Simulation summary

Q: What does SCAN give for Heusler Rh2MnSn [Fm-3m]?
A: The unit cell volume is 242.4 Å³ and the number of atoms in the cell is 16.

Task: estimate the r²SCAN result for PbSnZn2Te4 [C2/m, monoclinic].
Answer: unit cell volume (16 atoms) 450.7 Å³